| Compound | Space group | Case | lab value | Theory | Remark | Result |
|---|---|---|---|---|---|---|
| Hf2SiN | #194 | - | - | LDA (VWN) | - | mean density of states in a window of roughly ±0.2 eV centred on EF 0.347 states/eV per atom |
| Cu4AuSr | #187 | - | - | vdW-DF-cx | - | mean density of states in a window of roughly ±0.2 eV centred on EF 0.434 states/eV per atom |
| GeSe2 | #164 | - | GeSe2 (amorphous): shear modulus 11 GPa, Young's modulus 27.5 GPa | r2SCAN+rVV10 | - | mean density of states in a window of roughly ±0.2 eV centred on EF 0.168 states/eV per atom; Fermi velocity averaged over the Fermi surface 2.677 10⁵ m/s; polycrystalline shear modulus in the Voigt-Reuss-Hill approximation 21.66 GPa; VRH Young's modulus 54.54 GPa; energy difference ΔE with respect to the P41212 phase 64.55 meV/atom; VRH Poisson's ratio 0.259 |
| Y4TiAl5 | P4/mmm | - | - | AM05 | - | mean density of states in a window of roughly ±0.2 eV centred on EF 0.525 states/eV per atom; spin polarization near the Fermi level -14.72 %; maximum local spin moment 0.527 μB |
| PuRu3C | Pm-3m | - | - | HSE06 | - | mean density of states in a window of roughly ±0.2 eV centred on EF 0.261 states/eV per atom; spin polarization near the Fermi level -1.07 %; maximum local spin moment 4.185 μB |
| ordered Sr0.2Ca0.8Ag | #123 | under biaxial strain of -1% in the (001) plane | - | optB88-vdW | - | mean density of states in a window of roughly ±0.2 eV centred on EF 0.710 states/eV per atom |
| IrNb2Ge2 | #127 | - | - | vdW-DF2 | - | mean density of states in a window of roughly ±0.2 eV centred on EF 0.819 states/eV per atom |
| Ni4AgPtFe2 | #123 | - | - | mBEEF | - | mean density of states in a window of roughly ±0.2 eV centred on EF 0.545 states/eV per atom; spin polarization near the Fermi level -52.10 %; maximum local spin moment 3.269 μB |
| AlAgZr | #187 | - | - | LAK | - | mean density of states in a window of roughly ±0.2 eV centred on EF 0.554 states/eV per atom; Fermi velocity averaged over the Fermi surface 4.100 10⁵ m/s |
| B2 AlCo | - | shear strain of +1.2% between the [110] and [001] directions | - | PBEsol | - | mean density of states in a window of roughly ±0.2 eV centred on EF 0.484 states/eV per atom; Fermi velocity averaged over the Fermi surface 3.094 10⁵ m/s; E(ε) − E(0) 0.779 meV/atom; shearing stress (τ) 1.844 GPa |
| RuZrSi | #129 | - | - | LDA | - | mean density of states in a window of roughly ±0.2 eV centred on EF 0.508 states/eV per atom |
| 1T-NbS2 | P-3m1 | - | - | LDA (VWN) | - | mean density of states in a window of roughly ±0.2 eV centred on EF 0.609 states/eV per atom; Fermi velocity averaged over the Fermi surface 4.432 10⁵ m/s |
| HgZr2N | #63 | - | - | HSE06 | - | mean density of states in a window of roughly ±0.2 eV centred on EF 0.402 states/eV per atom |
| Au2ScYSi2 | #156 | - | - | rev-vdW-DF2 | doubtful: the average over energy may be far from the value at the Fermi level itself, and can even change the other way | mean density of states in a window of roughly ±0.2 eV centred on EF 0.402 states/eV per atom |
| MgNb2Ni3 | P4/mmm | - | - | LDA | - | mean density of states in a window of roughly ±0.2 eV centred on EF 0.711 states/eV per atom |
| Ti2CuSb3 | #115 | shear strain of +1.8% between the [100] and [001] directions | - | r2SCAN | - | mean density of states in a window of roughly ±0.2 eV centred on EF 0.696 states/eV per atom; E(ε) − E(0) 0.883 meV/atom; shearing stress (τ) 0.798 GPa |
| C54 TiSi2 | - | +2.4% strain along [100], no Poisson relaxation | - | LDA | - | mean density of states in a window of roughly ±0.2 eV centred on EF 0.375 states/eV per atom |
| FeMnGe2 | #123 | under biaxial strain of -0.75% in the (100) plane | - | LDA | - | mean density of states in a window of roughly ±0.2 eV centred on EF 0.942 states/eV per atom; Fermi velocity averaged over the Fermi surface 2.717 10⁵ m/s; maximum local spin moment 0.000 μB |
| TiIrGeSi | P4mm | - | - | PBEsol | - | mean density of states in a window of roughly ±0.2 eV centred on EF 0.573 states/eV per atom; Fermi velocity averaged over the Fermi surface 3.645 10⁵ m/s; elastic stiffness constant C11 290.0 GPa; elastic stiffness constant C12 118.7 GPa; elastic stiffness constant C13 128.8 GPa; elastic stiffness constant C33 256.1 GPa |
| V2TaN3 | #123 | - | - | PBEsol | - | mean density of states in a window of roughly ±0.2 eV centred on EF 0.782 states/eV per atom; polycrystalline shear modulus in the Voigt-Reuss-Hill approximation 101.3 GPa; VRH Young's modulus 271.9 GPa; elastic stiffness constant C11 540.6 GPa; elastic stiffness constant C12 141.6 GPa; elastic stiffness constant C13 182.1 GPa |
| Ni2PtAl3 | P3m1 | - | - | r2SCAN | - | mean density of states in a window of roughly ±0.2 eV centred on EF 0.462 states/eV per atom; polycrystalline shear modulus in the Voigt-Reuss-Hill approximation 67.49 GPa; VRH Young's modulus 177.3 GPa; elastic stiffness constant C11 238.1 GPa; elastic stiffness constant C12 125.8 GPa; elastic stiffness constant C13 90.21 GPa |
| RuN4 | #2 | - | - | LDA | - | mean density of states in a window of roughly ±0.2 eV centred on EF 0.341 states/eV per atom |
| Zn3ZrSc2 | #123 | - | - | LDA | - | mean density of states in a window of roughly ±0.2 eV centred on EF 0.974 states/eV per atom |
| Hf2Ru2C3 | #12 | under uniaxial strain of +1.5% in the [001] direction | - | r2SCAN | - | mean density of states in a window of roughly ±0.2 eV centred on EF 0.505 states/eV per atom; E(ε) − E(0) 2.524 meV/atom; σ (uniaxial, tension positive) 4.265 GPa |